DFT results

Pd3PtSb2 (Cmc21) was studied in DFT (r2SCAN), where its N(EF) with SOC equals 0.23 per eV per atom.

Ag2CuSnTe4 (#121) was studied in r2SCAN+rVV10, where its N(EF) with SOC equals 0.47 per eV per atom.

Y2IrSn6 (#65) was studied in DFT (r2SCAN), where its N(EF) with SOC equals 0.39 per eV per atom.

SrIn2Sn3 (C2/c) was studied in DFT (r2SCAN), where its N(EF) with SOC equals 0.47 per eV per atom.

HoCuSb2 (#129) was studied in DFT (r2SCAN), where its N(EF) with SOC equals 0.31 per eV per atom.

Ir3B2 (#43) was studied in DFT (r2SCAN), where its N(EF) with SOC equals 0.55 per eV per atom and its cohesive energy including spin-orbit coupling equals 6.50 eV per atom.

ScTaNi2Pt4 (#25) was studied in DFT (r2SCAN), where its N(EF) with SOC equals 0.54 per eV per atom and its cohesive energy including spin-orbit coupling equals 5.91 eV per atom.

Within r2SCAN+rVV10, TiAsTe4 (#12) is found to have a N(EF) with SOC of 0.44 per eV per atom.

Within DFT (r2SCAN), NbMnSn4 (P6222) is found to have a N(EF) with SOC of 0.51 per eV per atom.

Y8PtIn3 (#186) was studied in DFT (r2SCAN), where its N(EF) with SOC equals 0.49 per eV per atom.

BiGe4Te5 (#71) was studied in r2SCAN+rVV10, where its N(EF) with SOC equals 0.21 per eV per atom.

Within DFT (r2SCAN), Pd5InBi (#123) is found to have a N(EF) with SOC of 0.20 per eV per atom.

Within DFT (r2SCAN), ScHfGa2 (Amm2) is found to have a N(EF) with SOC of 0.61 per eV per atom.

Mg3In2Sn2 (#12) was studied in DFT (r2SCAN), where its N(EF) with SOC equals 0.32 per eV per atom.

Within r2SCAN+rVV10, Na2UPuTe4 (#10) is found to have a N(EF) with SOC of 0.32 per eV per atom.

Within DFT (r2SCAN), ordered Ba0.5Sr0.5Sn (#38) is found to have a N(EF) with SOC of 0.30 per eV per atom.